Calculated properties

According to PET-MAD-S 1.6 (machine-learned potential), monoclinic V2Cd2O7 (C2/m) has a unit-cell volume of 309.1 Å³, a number of formula units Z of 2 and a volume per atom of 14.05 Å³. At the LDA level, triclinic CrBr2 (P-1) shows a conventional cell volume (Z = 1) of 72.43 Å³. According to r2SCAN+rVV10, ThTe2 (Pnma) has a unit-cell volume (12 atoms) of 379.7 Å³. At the r²SCAN level, tetragonal PaLiAsN (P4/nmm) shows a cell volume (Z = 2) of 132.6 Å³ and a volume per atom of 16.58 Å³. At the r2SCAN+rVV10 level, CsInCl3 (Fm-3m) shows a unit-cell volume (Z = 8) of 1295 Å³. According to r2SCAN+rVV10, monoclinic SnPb5S6 (C2/m) has a volume of the unit cell (24 atoms) of 621.4 Å³. According to r²SCAN, Mg7In5 (Cmmm) has a conventional cell volume of 539.0 Å³ and a number of formula units Z of 2. At the rVV10 level, trigonal Hf3S2SeTe3 (P31m) shows a cell volume V of 248.0 Å³ and a number of atoms in the cell of 9. According to r2SCAN+U, K3CoO2 (P42/mnm) has a cell volume V (Z = 2) of 257.4 Å³. At the RPBE level, ZrMoO4F2 (Pmmm) shows a conventional cell volume of 131.2 Å³ and a number of atoms in the cell of 8. At the r²SCAN level, cubic PbHfSrBaO6 (F-43m) shows a unit-cell volume (Z = 4) of 590.6 Å³ and a volume per atom of 14.77 Å³. At the PBEsol level, tetragonal Sn2Nb4TiSi (I4/mcm) shows a unit cell volume of 559.0 Å³, a number of atoms in the cell of 32 and a volume per atom of 17.47 Å³.